Computed values

| Formula | Symmetry | Case | Functional | Remark | Result |
|---|---|---|---|---|---|
| La5AlSe8 | I-4 | - | HSE06 | - | calculated energy separation between the highest filled and lowest empty states 1.072 eV |
| In5GaP5As | P3m1 | neutral In vacancy (site 3 of 5), 48-atom cell | PBEsol | - | calculated energy separation between the highest filled and lowest empty states 0.000 eV |
| CsCuS4 | P212121 | Sb substituting for S (next to 1 Cu and 1 S), 1 in 32 | HSE06 | - | calculated energy separation between the highest filled and lowest empty states 1.422 eV; cell spin magnetic moment 1 Bohr magnetons; largest single-site spin moment (m_max) 0.245 Bohr magnetons |
| CaLa2O4 | Fd-3m | neutral V_La defect, supercell size: 28 atoms | PBEsol | - | calculated energy separation between the highest filled and lowest empty states 0.000 eV |
| Mg2Si | Fm-3m | Re substituting for Mg, 1 in 32 | PBEsol | - | calculated energy separation between the highest filled and lowest empty states 0.000 eV |
| wurtzite gallium arsenide | P63mc | Te_Ga defect, on 1 of 18 sublattice sites | mTASK | - | calculated energy separation between the highest filled and lowest empty states 0.179 eV |
| In7PAs6 | P1 | Si_As defect (site 2 of 6), on 1 of 12 sublattice sites | HSE06 | - | calculated energy separation between the highest filled and lowest empty states 0.000 eV |
| CdIn2SnAs4 | I-42m | Pb_Sn defect, on 1 of 4 sublattice sites | r²SCANh | doubtful: the run may have ended in a false, metastable or unconverged electronic or spin state | calculated energy separation between the highest filled and lowest empty states 0.042 eV |
| LiLuC2O6 | R-3 | Hg_Li defect, on 1 of 4 sublattice sites | HSE06 | - | calculated energy separation between the highest filled and lowest empty states 1.389 eV; cell spin magnetic moment 1 Bohr magnetons; largest single-site spin moment (m_max) 0.369 Bohr magnetons |
| hexagonal delafossite ScCuO2 | - | vanadium dopant on a Cu site, 12.5% V substitution | HSEsol | - | calculated energy separation between the highest filled and lowest empty states 0.894 eV; cell spin magnetic moment 2 Bohr magnetons; largest single-site spin moment (m_max) 1.544 Bohr magnetons |
| SnGe3Se2Te2 | Pm | neutral V_Te defect (site 2 of 2), supercell size: 32 atoms | LDA | - | calculated energy separation between the highest filled and lowest empty states 0.000 eV |
| TlMnAlF6 | P312 | neutral H_i defect, supercell size: 27 atoms | HSE06 | - | calculated energy separation between the highest filled and lowest empty states 3.278 eV; cell spin magnetic moment 14 Bohr magnetons; largest single-site spin moment (m_max) 4.648 Bohr magnetons |
| Sr2Cu2SSeF2 | P4mm | neutral Cu_Se defect, supercell size: 32 atoms | WC | - | calculated energy separation between the highest filled and lowest empty states 0.000 eV |
| In2Ga2PSb3 | Amm2 | neutral Sb_P defect, supercell size: 32 atoms | HSE06 | - | calculated energy separation between the highest filled and lowest empty states 0.039 eV |
| GST124 | Pbam | - | r²SCAN+rVV10 | - | calculated energy separation between the highest filled and lowest empty states 0.117 eV |
| Hf3ZrSe5Te3 | P1 | Ti substituting for Hf (next to 4 Se and 2 Te), 1 in 6 | HISS | - | calculated energy separation between the highest filled and lowest empty states 0.174 eV |
| Rb2CoNi2S4 | Fmmm | neutral V_Co defect, supercell size: 36 atoms | HSE06 | - | calculated energy separation between the highest filled and lowest empty states 0.708 eV; cell spin magnetic moment 5 Bohr magnetons; largest single-site spin moment (m_max) 1.937 Bohr magnetons |
| hexagonal Ge2Bi2Te5 | - | neutral Li_i defect, supercell size: 36 atoms | r²SCAN+rVV10 | - | calculated energy separation between the highest filled and lowest empty states 0.000 eV |